First-principles data

When Sr2HfFeO6 (space group Fm-3m) is calculated with LDA (remark: other calculations of this phase find no net moment), the magnetic moment is 2.0 μB per formula unit. We ran r2SCAN on boron nitride (space group No. 216) and found that its total magnetic moment is 0.00 μB/formula unit. When TiCrI6 (space group No. 146) is calculated with PBEsol (remark: another spin order may be lower), the magnetic moment is 4.0 μB per formula unit. We ran PBE+D3(BJ) on SbVSe4 (space group No. 187) (remark: another spin order may be lower) and found that its net moment per formula unit is 0.90 μB. We ran r2SCAN on Lu4Hf3O12 (space group No. 2) and found that its net magnetic moment is 0.00 μB per formula unit. We ran r2SCAN on Ho2Ni2In (space group No. 65) (remark: 4f moments left out) and found that its total spin moment is 0.00 μB/formula unit. When MgRhH2 (space group No. 123) is calculated with r2SCAN, the magnetic moment per formula unit is 0.00 μB. When NaAl2 (space group No. 74) is calculated with r2SCAN, the total magnetic moment is 0.00 μB per formula unit. When Cu4CoSi2S7 (space group No. 5) is calculated with r2SCAN (remark: not the ground state), the total magnetic moment is 3.00 μB per formula unit. We ran r2SCAN on Zr4MnRu3 (space group No. 123) and found that its net moment per formula unit is 2.05 μB. When Ir2Co4Pt (space group No. 5) is calculated with PBEsol (remark: doubtful: it relaxed to a cell whose proportions differ from the given one's by over 8%; another spin order may be lower), the total spin moment is 4.98 μB/formula unit. When ZnCr3(SO4)6 (space group R3) is calculated with r2SCAN+U, the total magnetic moment is 8.00 μB/formula unit.